TbSiSe3 (No. 148) | DFT-r2SCAN | conventional cell volume (hexagonal axes) 847.2 Å³ | number of atoms in the cell 30